Computed values

Formula  Symmetry  Method  Bandwidth of hyperbolic dispersion [eV]  Absorptive part ε_2 of the interband dielectric function averaged from 800 to 2500 nm
CaNi2In  Pmma  DFT-r2SCAN  0.00  36